[DFT-HSE06] (100)-oriented FrNaH2 surface [P4/nmm], 18.0 Å thin film: distance between the film's outermost nuclei = 16.08 Å, shortest distance between two atoms = 2.206 Å